Simulation summary

Formula & Symmetry & System & Theory & Remark & Specific surface energy [J/m2] \\
\hline
IrSb & P63/mmc & (10-10) surface, ending in Sb over 2 Ir & DFT-r2SCAN & - & 1.0 \\
RbAu3Ga2 & Pnma & (210) surface & DFT-r2SCAN & - & 0.6 \\
NTaTi & P3m1, no. 156 & (01-11) slab & DFT-r2SCAN & - & 2.2 \\
Cu3Ga2Sc & P6_3/mmc, no. 194 & (10-10) slab, 7.2 Å thick & DFT-r2SCAN & - & 1.5 \\
half-Heusler BiLuNi & - & (310) slab, spin-restricted & DFT-r2SCAN & may be polar & 1.4 \\
Ti2GeSi3 & C2221 & (130) surface & DFT-r2SCAN & - & 1.7 \\
Ba2GaTe5Y & Cmc2_1, no. 36 & (010) slab & r²SCAN+rVV10 & - & 0.5 \\
HfTa3C2 & P-3m1 & (10-11) surface & DFT-r2SCAN & - & 2.8 \\
RhV & Cmmm, no. 65 & (110) slab, outermost layer Rh, subsurface V & DFT-r2SCAN & - & 2.5 \\
C2V5 & C2/m, no. 12 & (15-2) slab & DFT-r2SCAN & - & 3.1 \\
N3NbO2Zr2 & Cmcm, no. 63 & (100) slab & DFT-r2SCAN & - & 1.1 \\
CInLa3 & Pm-3m, no. 221 & (110) slab, outermost layer half a plane of La, subsurface LaInC & DFT-r2SCAN & - & 0.8 \\